DFT results

K2Sr3Si3O10 (space group C2/c) by HSE06 -> calculated band-gap energy 6.33 eV
silver beryllium tin selenide Ag₂BeSnSe₄ (space group I-42m, #121), Be(Sn) center by r2SCAN+rVV10 with HSE06 band edges (remark: further charges may be stable) -> number of unpaired electrons in the 0 charge state 2, number of unpaired electrons in the -1 charge state 1
Ag₃VS₂Se₂ (space group Cmm2, #35) by r2SCAN -> ρ_calc 4.442 g/cc, average distance from each atom to its closest neighbor 2.365 Å, lattice parameter a 8.316 Å, lattice parameter b 8.840 Å, c-axis length 6.067 Å, average of the 4 shortest interatomic distances from the Ag site 2.541 Å
zircon-type HfSiO₄ (101)/tetragonal AlGaAs₂ (112) [zincblende (110)] interface by r2SCAN+rVV10 -> work of interfacial separation 0.67 J m⁻², shortest nearest-neighbour distance across the interface 1.84 Å, interfacial dipole -0.83 eV
Zr-Pt compound Zr₃Pt₅ (space group P4/mmm, #123) by r2SCAN -> volume per atom 17.8 A^3/atom
scandium gallium oxide Sc₃GaO₆ (space group R-3, #148), Zr(Sc) center by HSE06 (remark: further charges may be stable) -> (+/0) thermodynamic transition level above the valence band edge 5.68 eV, (+/0) thermodynamic transition level below the conduction band edge 0.59 eV
AgZnAl2 (space group R-3m) by r2SCAN -> dimensionless electron–phonon coupling (EPC) strength λ 0.40, share of the total EPC constant due to the three lowest-frequency phonon branches 35 %, superconducting Tc 0.26 K, superconducting Tc from anisotropic theory 0.30 K, Tc^McMillan 0.32 K, Allen–Dynes Tc 0.32 K
barium terbium sulfide BaTb₂S₄ (space group Pnma, #62), absolute temperature 600 K by r2SCAN+rVV10 -> median mean free path (MFP) of heat-conducting phonons 21 nm, median group speed of heat-conducting phonon modes 2.3 km/s, median heat-carrier lifetime 8.1 ps
beryllium molybdenum nitride BeMoN₂ (space group P6₃mc, #186) by r2SCAN -> in-plane (ab) electron effective mass 0.67 m_e, electron m* (∥ c) 0.53 m_e
Y6Si2PSe3 (space group C2/m) by r2SCAN -> 11 component of the elastic stiffness tensor in Voigt notation 166 GPa, 12 component of the elastic stiffness tensor in Voigt notation 28.2 GPa, 13 component of the elastic stiffness tensor in Voigt notation 31.4 GPa, 22 component of the elastic stiffness tensor in Voigt notation 142 GPa, 23 component of the elastic stiffness tensor in Voigt notation 59.8 GPa, 33 component of the elastic stiffness tensor in Voigt notation 138 GPa
ZnGaAsTe (space group Pmn2₁, #31) by r2SCAN+rVV10 -> shallow-donor binding energy in the hydrogenic effective-mass approximation 7.0 meV, effective donor Bohr radius aD 84.2 Å, static dielectric constant for point-charge screening 12.3
V₂Mn₂Fe₂GeSi (space group P-4m2, #115) by r2SCAN -> electric field gradient Vzz at Mn -0.12 ×10²¹ V/m², EFG asymmetry parameter η at the Mn site 0.31, Mn quadrupolar coupling constant CQ (absolute value) 0.994 MHz, frequency of the uppermost Mn NQR line 0.293 MHz, electric field gradient Vzz at Fe -0.19 ×10²¹ V/m², EFG asymmetry parameter η at the Fe site 0.46
La₃(TeO₆)(BO₃) (space group P6₃, #173) by r2SCAN -> electric field gradient Vzz at La -12.1 ×10²¹ V/m², EFG asymmetry parameter η at the La site 0.31, La quadrupolar coupling constant CQ (absolute value) 60.4 MHz, frequency of the uppermost La NQR line 12.8 MHz, electric field gradient Vzz at B 2.67 ×10²¹ V/m², EFG asymmetry parameter η at the B site 0.00
Pd-Ti-Sn compound Pd₂TiSn (space group I4/mmm, #139) by HSE06 -> calculated band-gap energy 0.00 eV
C14 TaCo₂(10-10) slab, terminated by Ta₂Co over 2 Co by r2SCAN -> direction-averaged surface stress (tensile positive) 2.3 N/m
Co2CuGe (space group I4/mmm) by r2SCAN -> Fermi-level density of states 0.67 per eV per atom
CaGe₄O₉ (space group C2, #5) by HSE06 -> electronic contribution to the dielectric constant 3.15, refractive index 1.77, optical anisotropy Δn 0.031, normal-incidence reflectivity from ε∞ 0.078, optical polarizability 16.9 Å³ per formula unit
TiV3 (space group P4/nmm) by r2SCAN -> volume per atom 14.7 A^3/atom
1:2 ordered perovskite Ba₃CoTa₂O₉, Co(Ta)× center, 30-atom supercell by PBEsol -> average outward displacement of the defect's nearest neighbors -0.016 Å, largest displacement magnitude among host-lattice atoms 0.228 Å
R-3m B6P(10-11) on Fm-3m NiO(100) by r2SCAN+rVV10 -> work of interfacial separation 1.38 J m⁻², shortest nearest-neighbour distance across the interface 2.17 Å, interfacial dipole 0.91 eV
tin yttrium sulfide SnY₄S₇ (space group P-3m1, #164) by r2SCAN+rVV10 -> formation energy -2.05 eV/atom
Sn₃As₂Se₃S₃ (space group P1, #1) by PBEsol -> volume per atom 25.8 A^3/atom
radium neptunium nitride Ra₂NpN₃ (space group Cmme, #67) by HSE06 -> calculated band-gap energy 1.01 eV
C4H4ClN3 (space group Cmce) by r2SCAN+rVV10 -> calculated band-gap energy 2.55 eV